Simulation summary

Within r²SCAN+rVV10, amorphous Ti65Hf25Y10 oxide (remark: a learned potential made the glass; this method failed its lab check; its conductivities tend to be low) is found to have a κ_AF(100 K) of 0.440 W/(m·K), a κ_AF(150 K) of 0.642 W/(m·K), a κ_AF(200 K) of 0.794 W/(m·K), a κ_AF(250 K) of 0.904 W/(m·K), a κ_AF(400 K) of 1.09 W/(m·K) and a κ_AF(500 K) of 1.14 W/(m·K). Within r²SCAN, scheelite SrWO4 is found to have a main component V_zz of the EFG tensor at O of 2.15 ×10²¹ V/m², an O quadrupolar asymmetry parameter η_Q of 0.44, an O quadrupolar coupling constant C_Q (absolute value) of 1.33 MHz and a highest pure quadrupole resonance frequency of oxygen of 0.386 MHz. In incorporated on the Cd sublattice in wurtz-stannite Ag2CdSiS4 (in the growth that favours it most) was studied in r²SCAN with HSE06 band edges, where its formation energy in the +1 charge state with the Fermi level at the valence band maximum equals -0.60 eV and its formation energy in the -1 charge state with the Fermi level at the valence band maximum equals 2.82 eV. NaInSe2 (R-3m) was studied in r²SCAN0, where its theoretical minimum direct energy gap equals 3.13 eV. Within r²SCAN, MgHf8 (I4/mmm) is found to have a theoretical bandgap energy of 0.00 eV. Within HSE06 + SOC, n-type conduction in orthorhombic AgNO3 is found to have a Seebeck coefficient at 600 K and a carrier concentration of 1e+18 cm⁻³ of -640 uV/K, a Seebeck coefficient at 600 K and a carrier concentration of 1e+19 cm⁻³ of -442 uV/K, a Seebeck coefficient at 600 K and a carrier concentration of 1e+20 cm⁻³ of -251 uV/K and a Seebeck coefficient at 600 K and a carrier concentration of 1e+21 cm⁻³ of -100 uV/K. Within r²SCAN+U, the (20-1) surface of NiS3O9 (Cc) is found to have a surface energy σ of 0.33 J/m^2. YHf2F11 (Ibam) was studied in r²SCAN, where its electron effective mass m* equals 1.30 mₑ.